First-principles data

With r²SCAN, we obtain for SnZrMg14 (space group Amm2, #38) a Drude plasma frequency of 3.96 eV, a square root of the mean-square Fermi velocity of 5.54 ×10⁵ m/s, a bulk resistivity × electron mean free path of 18.8 ×10⁻¹⁶ Ω m², a smallest principal plasma frequency of 3.33 eV, a largest principal value of ω_p of 4.31 eV and a ρ_0λ along the best axis of 16.4 ×10⁻¹⁶ Ω m².